DFT results

GaAlGe, (110)-oriented slab, thickness ≈ 11 Å, indices referred to the ordered cell, Cd substituted for the outermost Al
functional: WC
electronic DOS in a window of about ±0.2 eV centered on the Fermi energy: 0.366 states/eV per atom

KTa3S6 [P-62m], wavelength: 555, thickness: 200
functional: DFT (PBEsol)
lowest of the three principal plasma energies: 0.13 eV
Ep,mid/Ep,max of the three principal plasma energies: 1
spectral width of the transparent region above the lowest plasmon frequency: 1.17 eV
555 nm reflectivity: 24 %
negative of the ratio of the real to the imaginary part of the permittivity at 555 nm: 0.00
L* colour parameter: 56.3